r²SCAN gives a-B-H (41 at.% H, balance B, mass density 1.820 g cm⁻³) (remark: a learned potential made the glass) a static dielectric constant ε_0 of 7.898. r²SCAN predicts that amorphous Si70B25Zr5 oxynitride with 55% N (remark: a learned potential made the glass) has a static dielectric constant ε_0 of 6.557. r²SCAN gives a-Ta₀.₆₄Nb₀.₂₇Si₀.₀₉O₂.₄₅₅ (remark: a learned potential made the glass) a static dielectric constant ε_0 of 20.090. r²SCAN gives a-Zr₀.₅₆Y₀.₃₁Ta₀.₁₃O₁.₉₁ (remark: a learned potential made the glass) a static dielectric constant ε_0 of 22.234. r²SCAN gives a-Sb₀.₀₆Te₀.₁₄Se₀.₈ (remark: a learned potential made the glass) a static dielectric constant ε_0 of 13.343. r²SCAN gives amorphous Ta39Si37Hf24 oxide (remark: a learned potential made the glass) a static dielectric constant ε_0 of 10.166. r²SCAN gives amorphous Si28Ge10Te62 (remark: a learned potential made the glass) a static dielectric constant ε_0 of 13.113. r²SCAN gives a-Sb₀.₄Te₀.₂₇Se₀.₃₃ (remark: a learned potential made the glass) a static dielectric constant ε_0 of 39.222.